Simulation summary

* LuI3 (#176): HSEsol calculated Eg^dir 3.178 eV; vs measured: LuI3 (R-3): band gap 4.2 eV